Formula; Symmetry; Functional; Result
SrPtZn2Sn; Imm2; r²SCAN; "ε″ (interband, 3 eV) 6.6; ε″ (interband, 5 eV) 4.9"
ZrNbSnC; P-3m1; r²SCAN; "ε″ (interband, 0.5 eV) 49; ε″ (interband, 0.75 eV) 42; ε″ (interband, 1 eV) 32; ε″ (interband, 1.25 eV) 23; ε″ (interband, 1.5 eV) 22; ε″ (interband, 2 eV) 16"
ordered HfIn0.8Al0.2; P4/mmm; r²SCAN; "ε″ (interband, 3 eV) 16; ε″ (interband, 5 eV) 11"
CrSnO2; R-3m; r²SCAN+U; "ε″ (interband, 0.5 eV) 6.5; ε″ (interband, 0.75 eV) 1.8; ε″ (interband, 1 eV) 0.84; ε″ (interband, 1.25 eV) 0.67; ε″ (interband, 1.5 eV) 0.60; ε″ (interband, 2 eV) 1.3"
Ni2RhCu; I4/mmm; r²SCAN; "ε″ (interband, 0.5 eV) 57; ε″ (interband, 0.75 eV) 59; ε″ (interband, 1 eV) 52; ε″ (interband, 1.25 eV) 54; ε″ (interband, 1.5 eV) 47; ε″ (interband, 2 eV) 26"
Pd2CuAl; P4/mmm; r²SCAN; "ε″ (interband, 0.5 eV) 36; ε″ (interband, 0.75 eV) 49; ε″ (interband, 1 eV) 49; ε″ (interband, 1.25 eV) 43; ε″ (interband, 1.5 eV) 29; ε″ (interband, 2 eV) 18"
beta-Mn-type Mo3Al2C; -; r²SCAN; "ε″ (interband, 3 eV) 16; ε″ (interband, 5 eV) 11"
BaSrMgSn; F-43m; r²SCAN; "ε″ (interband, 0.5 eV) 48; ε″ (interband, 0.75 eV) 22; ε″ (interband, 1 eV) 16; ε″ (interband, 1.25 eV) 24; ε″ (interband, 1.5 eV) 18; ε″ (interband, 2 eV) 20"
HfTaN2; Pbcm; r²SCAN; "ε″ (interband, 3 eV) 10; ε″ (interband, 5 eV) 9.2"
PdPtCuSn; I-4m2; r²SCAN; "ε″ (interband, 0.5 eV) 42; ε″ (interband, 0.75 eV) 24; ε″ (interband, 1 eV) 16; ε″ (interband, 1.25 eV) 11; ε″ (interband, 1.5 eV) 9.9; ε″ (interband, 2 eV) 12"
BaNb4O6; P4/mmm; r²SCAN; "ε″ (interband, 3 eV) 12; ε″ (interband, 5 eV) 6.3"
Zr2As2TeS; Imm2; r²SCAN; "ε″ (interband, 3 eV) 12; ε″ (interband, 5 eV) 13"
Sc3Sn; P63/mmc; r²SCAN; "ε″ (interband, 0.5 eV) 42; ε″ (interband, 0.75 eV) 32; ε″ (interband, 1 eV) 21; ε″ (interband, 1.25 eV) 16; ε″ (interband, 1.5 eV) 17; ε″ (interband, 2 eV) 20"
SrMgZn3; P4_2/mmc; r²SCAN; "ε″ (interband, 0.5 eV) 58; ε″ (interband, 0.75 eV) 27; ε″ (interband, 1 eV) 22; ε″ (interband, 1.25 eV) 17; ε″ (interband, 1.5 eV) 14; ε″ (interband, 2 eV) 13"
AuSnTe3; P-1; r²SCAN+rVV10; "ε″ (interband, 3 eV) 16; ε″ (interband, 5 eV) 6.3"
Pt5InP; P4/mmm; r²SCAN; "ε″ (interband, 0.5 eV) 11; ε″ (interband, 0.75 eV) 22; ε″ (interband, 1 eV) 39; ε″ (interband, 1.25 eV) 49; ε″ (interband, 1.5 eV) 40; ε″ (interband, 2 eV) 28"
YAuIn2; Cmcm; r²SCAN; "ε″ (interband, 3 eV) 16; ε″ (interband, 5 eV) 5.3"
BaLaAl4; F-43m; r²SCAN; "ε″ (interband, 0.5 eV) 63; ε″ (interband, 0.75 eV) 78; ε″ (interband, 1 eV) 44; ε″ (interband, 1.25 eV) 38; ε″ (interband, 1.5 eV) 32; ε″ (interband, 2 eV) 19"
Ti5Zn2Sn; I4/mmm; r²SCAN; "ε″ (interband, 0.5 eV) 46; ε″ (interband, 0.75 eV) 47; ε″ (interband, 1 eV) 41; ε″ (interband, 1.25 eV) 28; ε″ (interband, 1.5 eV) 24; ε″ (interband, 2 eV) 18"
Pt2TiAl; I4/mmm; r²SCAN; "ε″ (interband, 0.5 eV) 14; ε″ (interband, 0.75 eV) 23; ε″ (interband, 1 eV) 22; ε″ (interband, 1.25 eV) 20; ε″ (interband, 1.5 eV) 20; ε″ (interband, 2 eV) 18"
TiTe; P6_3/mmc; r²SCAN; "ε″ (interband, 3 eV) 6.6; ε″ (interband, 5 eV) 8.9"
NbCoAl2; P4/mmm; r²SCAN; "ε″ (interband, 3 eV) 17; ε″ (interband, 5 eV) 8.2"
Y2PdAu3Ga4; P-4m2; r²SCAN; "ε″ (interband, 3 eV) 10; ε″ (interband, 5 eV) 6.4"
LaCuSn2; Cmcm; r²SCAN; "ε″ (interband, 3 eV) 16; ε″ (interband, 5 eV) 9.3"
Y3S4; Cmmm; r²SCAN; "ε″ (interband, 0.5 eV) 0.45; ε″ (interband, 0.75 eV) 0.21; ε″ (interband, 1 eV) 0.13; ε″ (interband, 1.25 eV) 0.10; ε″ (interband, 1.5 eV) 0.11; ε″ (interband, 2 eV) 0.59"
Ti2AuC; Cmcm; r²SCAN; "ε″ (interband, 0.5 eV) 67; ε″ (interband, 0.75 eV) 44; ε″ (interband, 1 eV) 27; ε″ (interband, 1.25 eV) 27; ε″ (interband, 1.5 eV) 21; ε″ (interband, 2 eV) 21"
Sc2Zr2Rh3; R-3m; r²SCAN; "ε″ (interband, 0.5 eV) 27; ε″ (interband, 0.75 eV) 23; ε″ (interband, 1 eV) 26; ε″ (interband, 1.25 eV) 26; ε″ (interband, 1.5 eV) 25; ε″ (interband, 2 eV) 18"
FeCo7; Immm; r²SCAN; "ε″ (interband, 0.5 eV) 48; ε″ (interband, 0.75 eV) 24; ε″ (interband, 1 eV) 16; ε″ (interband, 1.25 eV) 8.5; ε″ (interband, 1.5 eV) 5.9; ε″ (interband, 2 eV) 11"
ScMgPt; Pnma; r²SCAN; "ε″ (interband, 0.5 eV) 78; ε″ (interband, 0.75 eV) 56; ε″ (interband, 1 eV) 40; ε″ (interband, 1.25 eV) 33; ε″ (interband, 1.5 eV) 25; ε″ (interband, 2 eV) 17"
La8Au2Si; C2/m; r²SCAN; "ε″ (interband, 0.5 eV) 79; ε″ (interband, 0.75 eV) 63; ε″ (interband, 1 eV) 48; ε″ (interband, 1.25 eV) 41; ε″ (interband, 1.5 eV) 34; ε″ (interband, 2 eV) 22"
In3AsS2; Immm; r²SCAN; "ε″ (interband, 3 eV) 12; ε″ (interband, 5 eV) 8.0"
Ca2Au2In; P4/mbm; r²SCAN; "ε″ (interband, 0.5 eV) 73; ε″ (interband, 0.75 eV) 32; ε″ (interband, 1 eV) 24; ε″ (interband, 1.25 eV) 19; ε″ (interband, 1.5 eV) 13; ε″ (interband, 2 eV) 13"